{"formula": "AgAl2Se3I", "sg": "Cm", "xc": "r²SCAN", "unit cell volume [Å³]": 387.7, "number of formula units Z": 2}
{"formula": "Mg2Au2Ga", "sg": "Immm", "xc": "PET-OMat-S (machine-learned potential)", "unit cell volume (Z = 2) [Å³]": 194.4, "volume per atom [Å³]": 19.44}
{"formula": "BaMgPb", "sg": "P4/nmm", "xc": "HISS", "unit cell volume [Å³]": 204.3, "number of atoms in the cell": 6, "volume per atom [Å³]": 34.04}
{"formula": "Bi2AsS2", "sg": "C2/m", "xc": "r2SCAN+rVV10", "unit cell volume (Z = 4) [Å³]": 515.8}
{"formula": "Cu2CaSiSSe3", "sg": "Cm", "xc": "r²SCAN", "unit cell volume (Z = 2) [Å³]": 352.7}
{"formula": "lithium iodate", "sg": "R-3", "xc": "HSE06+D3", "unit cell volume (hexagonal axes) [Å³]": 405.6, "number of formula units Z": 6}
{"formula": "Hg8S6TeSe", "sg": "Pm", "xc": "optB88-vdW", "unit cell volume [Å³]": 438.7, "number of formula units Z": 1, "volume per atom [Å³]": 27.42}
{"formula": "Cu2ZrTeI4", "sg": "I4/m", "xc": "r2SCAN+rVV10", "unit cell volume [Å³]": 492.5, "number of atoms in the cell": 16}
{"formula": "wakefieldite (yttrium vanadate)", "xc": "OFR2", "unit cell volume (Z = 4) [Å³]": 315.8}
{"formula": "Zr6CO2", "sg": "P-31m", "xc": "GGA-PBEsol", "unit cell volume [Å³]": 142.1, "number of atoms in the cell": 9}
{"formula": "RbOsF6", "sg": "R-3m", "xc": "HSE", "unit cell volume (hexagonal axes, Z = 3) [Å³]": 424.0}
{"formula": "ScB2N3", "sg": "R32", "xc": "rVV10", "unit cell volume (hexagonal axes, Z = 6) [Å³]": 419.6}
{"formula": "praseodymium hexaboride", "sg": "Pm-3m", "xc": "LAK", "unit cell volume (Z = 1) [Å³]": 71.82}
{"formula": "Fe2Rh6B", "sg": "Fm-3m", "xc": "PET-OMat-S (machine-learned potential)", "unit cell volume [Å³]": 474.1, "number of atoms in the cell": 36, "volume per atom [Å³]": 13.17}
{"formula": "MgCdCu3Ga", "sg": "P6_3mc", "xc": "MS0", "unit cell volume [Å³]": 171.3, "number of formula units Z": 2}
{"formula": "GaBP2", "sg": "P3m1", "xc": "GGA-PBEsol", "unit cell volume [Å³]": 62.28, "number of formula units Z": 1}